Calculated properties

[r2SCAN+D3(BJ)] zinc-blende ZnS [F-43m]: unit cell volume = 152.9 Å³, number of formula units Z = 4